Simulation summary

compound & symmetry & method & result \\
\hline
Li$_2$CuRhF$_8$ & Cmmm & r2SCAN+U & V$_{zz}$ at the Li nucleus 0.058 ×10²¹ V/m²; electric field gradient asymmetry η at the lithium nucleus 0.40; absolute value of the nuclear quadrupole coupling constant of lithium 0.056 MHz; highest nuclear quadrupole resonance frequency of lithium 0.029 MHz; V$_{zz}$ at the Cu nucleus 20.9 ×10²¹ V/m²; electric field gradient asymmetry η at the copper nucleus 0.24 \\
LiBaAgAs2 & I-4m2 & r2SCAN & V$_{zz}$ at the Li nucleus -0.02 ×10²¹ V/m²; V$_{zz}$ at the Ba nucleus 3.07 ×10²¹ V/m²; electric field gradient asymmetry η at the barium nucleus 0.00; absolute value of the nuclear quadrupole coupling constant of barium 17.5 MHz; highest nuclear quadrupole resonance frequency of barium 8.76 MHz; V$_{zz}$ at the Ag nucleus -0.41 ×10²¹ V/m² \\
Ti$_4$Ni$_4$Ge$_7$ & I4/mmm & r2SCAN & V$_{zz}$ at the Ni nucleus -2.62 ×10²¹ V/m²; electric field gradient asymmetry η at the nickel nucleus 0.23; absolute value of the nuclear quadrupole coupling constant of nickel 10.3 MHz; highest nuclear quadrupole resonance frequency of nickel 5.18 MHz \\
Sc$_4$RuPt$_3$ & P4/mmm & r2SCAN & V$_{zz}$ at the Ru nucleus 5.18 ×10²¹ V/m²; electric field gradient asymmetry η at the ruthenium nucleus 0.00; absolute value of the nuclear quadrupole coupling constant of ruthenium 57.7 MHz; highest nuclear quadrupole resonance frequency of ruthenium 17.3 MHz \\
Na$_2$Pb$_3$ThTe$_6$ & C2/m & r2SCAN+rVV10 & V$_{zz}$ at the Na nucleus -0.086 ×10²¹ V/m²; electric field gradient asymmetry η at the sodium nucleus 0.21; absolute value of the nuclear quadrupole coupling constant of sodium 0.217 MHz; highest nuclear quadrupole resonance frequency of sodium 0.109 MHz; V$_{zz}$ at the Th nucleus 5.92 ×10²¹ V/m²; electric field gradient asymmetry η at the thorium nucleus 0.49 \\
Eu(OH)At & Pnma & r2SCAN & V$_{zz}$ at the At nucleus 7.89 ×10²¹ V/m²; electric field gradient asymmetry η at the astatine nucleus 0.03 \\
Sc$_2$Ni$_2$Al & Immm & r2SCAN & V$_{zz}$ at the Sc nucleus 1.43 ×10²¹ V/m²; electric field gradient asymmetry η at the scandium nucleus 0.70; absolute value of the nuclear quadrupole coupling constant of scandium 7.60 MHz; highest nuclear quadrupole resonance frequency of scandium 1.54 MHz; V$_{zz}$ at the Ni nucleus 5.20 ×10²¹ V/m²; electric field gradient asymmetry η at the nickel nucleus 0.18 \\
Ta4Fe3 & P6/mmm & r2SCAN & V$_{zz}$ at the Fe nucleus -0.82 ×10²¹ V/m²; electric field gradient asymmetry η at the iron nucleus 0.15 \\
BaEuGa$_4$O$_8$ & Imm2 & r2SCAN & V$_{zz}$ at the Ba nucleus -11.5 ×10²¹ V/m²; electric field gradient asymmetry η at the barium nucleus 0.12; absolute value of the nuclear quadrupole coupling constant of barium 65.5 MHz; highest nuclear quadrupole resonance frequency of barium 32.8 MHz; V$_{zz}$ at the Eu nucleus -12.3 ×10²¹ V/m²; electric field gradient asymmetry η at the europium nucleus 0.56 \\
FeCoGa$_2$ & P4/mmm & r2SCAN & V$_{zz}$ at the Fe nucleus -1.07 ×10²¹ V/m²; electric field gradient asymmetry η at the iron nucleus 0.00; V$_{zz}$ at the Co nucleus 3.81 ×10²¹ V/m²; electric field gradient asymmetry η at the cobalt nucleus 0.00; absolute value of the nuclear quadrupole coupling constant of cobalt 38.7 MHz; highest nuclear quadrupole resonance frequency of cobalt 8.30 MHz \\
C$_2$H$_2$ClN$_3$ & Pca2$_1$ & r2SCAN+rVV10 & V$_{zz}$ at the Cl nucleus 37.0 ×10²¹ V/m²; electric field gradient asymmetry η at the chlorine nucleus 0.08; absolute value of the nuclear quadrupole coupling constant of chlorine 73.0 MHz; highest nuclear quadrupole resonance frequency of chlorine 36.6 MHz \\
MgIrAs & Pnma & r2SCAN & V$_{zz}$ at the Mg nucleus -1.18 ×10²¹ V/m²; electric field gradient asymmetry η at the magnesium nucleus 0.04; absolute value of the nuclear quadrupole coupling constant of magnesium 5.68 MHz; highest nuclear quadrupole resonance frequency of magnesium 1.70 MHz; V$_{zz}$ at the As nucleus 5.85 ×10²¹ V/m²; electric field gradient asymmetry η at the arsenic nucleus 0.89 \\
ScHf2Zr3 & P-62m & r2SCAN & V$_{zz}$ at the Sc nucleus 2.69 ×10²¹ V/m²; electric field gradient asymmetry η at the scandium nucleus 0.00; absolute value of the nuclear quadrupole coupling constant of scandium 14.3 MHz; highest nuclear quadrupole resonance frequency of scandium 3.06 MHz; V$_{zz}$ at the Hf nucleus 9.37 ×10²¹ V/m²; electric field gradient asymmetry η at the hafnium nucleus 0.00 \\
YPd$_7$Sn$_2$ & I4/mmm & r2SCAN & V$_{zz}$ at the Y nucleus -1.16 ×10²¹ V/m²; electric field gradient asymmetry η at the yttrium nucleus 0.00; V$_{zz}$ at the Sn nucleus -6.99 ×10²¹ V/m²; electric field gradient asymmetry η at the tin nucleus 0.00 \\
Hf$_4$MnPd$_{15}$ & P4/mmm & r2SCAN & V$_{zz}$ at the Mn nucleus 0.49 ×10²¹ V/m²; electric field gradient asymmetry η at the manganese nucleus 0.00; absolute value of the nuclear quadrupole coupling constant of manganese 3.95 MHz; highest nuclear quadrupole resonance frequency of manganese 1.18 MHz \\
C$_{14}$H$_{20}$Br$_3$IN$_2$ & C2/c & r2SCAN+rVV10 & V$_{zz}$ at the N nucleus 2.25 ×10²¹ V/m²; electric field gradient asymmetry η at the nitrogen nucleus 0.85; absolute value of the nuclear quadrupole coupling constant of nitrogen 1.11 MHz; highest nuclear quadrupole resonance frequency of nitrogen 1.07 MHz; V$_{zz}$ at the I nucleus 160 ×10²¹ V/m²; electric field gradient asymmetry η at the iodine nucleus 0.01 \\